Computed values

crystal	symmetry	functional	result
Ca3Co4As4	No. 217	r2SCAN meta-GGA	E_hull 77 meV per atom; atomization energy per atom 3.99 eV/atom; DOS(E_F) 0.34 per eV per atom; Sommerfeld constant without mass enhancement 8.8 mJ/(mol K²); theoretical density 5.70 g cm⁻³
TiIrS4	P2/m	r2SCAN+rVV10	E_hull 117 meV per atom; atomization energy per atom 5.04 eV/atom; DOS(E_F) 0.58 per eV per atom; Sommerfeld constant without mass enhancement 8.28 mJ/(mol K²); theoretical density 5.60 g cm⁻³; heat of formation with spin-orbit effects included -0.911 eV/atom
LaCuSn2	No. 63	r2SCAN meta-GGA	E_hull 2 meV per atom; atomization energy per atom 4.19 eV/atom; DOS(E_F) 0.25 per eV per atom; Sommerfeld constant without mass enhancement 2.40 mJ/(mol K²); theoretical density 7.47 g cm⁻³; heat of formation with spin-orbit effects included -0.600 eV/atom
CaAu8Al4	No. 139	r2SCAN meta-GGA	E_hull 15 meV per atom; atomization energy per atom 3.85 eV/atom; DOS(E_F) 0.29 per eV per atom; Sommerfeld constant without mass enhancement 9.0 mJ/(mol K²); theoretical density 12.44 g cm⁻³; heat of formation with spin-orbit effects included -0.493 eV/atom
Sc4CoNi2	No. 166	r2SCAN meta-GGA	E_hull 55 meV per atom; atomization energy per atom 4.62 eV/atom; DOS(E_F) 0.50 per eV per atom; Sommerfeld constant without mass enhancement 8.19 mJ/(mol K²); theoretical density 4.86 g cm⁻³
Sr2Pd4Ga3Sn	No. 115	r2SCAN meta-GGA	E_hull 34 meV per atom; atomization energy per atom 3.92 eV/atom; DOS(E_F) 0.44 per eV per atom; Sommerfeld constant without mass enhancement 10.3 mJ/(mol K²); theoretical density 7.44 g cm⁻³; heat of formation with spin-orbit effects included -0.741 eV/atom
Mg3Ga3Sn	No. 176	r2SCAN meta-GGA	E_hull 136 meV per atom; atomization energy per atom 2.46 eV/atom; DOS(E_F) 0.39 per eV per atom; Sommerfeld constant without mass enhancement 6.44 mJ/(mol K²); theoretical density 4.73 g cm⁻³; heat of formation with spin-orbit effects included -0.046 eV/atom
Y2Ni4CuGe3	P-4m2	r2SCAN meta-GGA	E_hull 6 meV per atom; atomization energy per atom 4.85 eV/atom; DOS(E_F) 0.64 per eV per atom; Sommerfeld constant without mass enhancement 15.0 mJ/(mol K²); theoretical density 7.42 g cm⁻³
Ca2Zn4Ga3Al	No. 115	r2SCAN meta-GGA	E_hull 15 meV per atom; atomization energy per atom 2.60 eV/atom; DOS(E_F) 0.33 per eV per atom; Sommerfeld constant without mass enhancement 7.9 mJ/(mol K²); theoretical density 5.11 g cm⁻³
LaUS3	No. 62	r2SCAN meta-GGA	E_hull 0.0 meV per atom; atomization energy per atom 5.89 eV/atom; DOS(E_F) 0.16 per eV per atom; Sommerfeld constant without mass enhancement 1.90 mJ/(mol K²); theoretical density 6.53 g cm⁻³; heat of formation with spin-orbit effects included -2.220 eV/atom
Sc5Zr4Ag	No. 123	r2SCAN meta-GGA	E_hull 55 meV per atom; atomization energy per atom 4.59 eV/atom; DOS(E_F) 1.06 per eV per atom; Sommerfeld constant without mass enhancement 24.9 mJ/(mol K²); theoretical density 5.04 g cm⁻³
Ba12Pd6Au	No. 204	r2SCAN meta-GGA	E_hull 65 meV per atom; atomization energy per atom 3.20 eV/atom; DOS(E_F) 0.48 per eV per atom; Sommerfeld constant without mass enhancement 21.5 mJ/(mol K²); theoretical density 5.53 g cm⁻³; heat of formation with spin-orbit effects included -0.433 eV/atom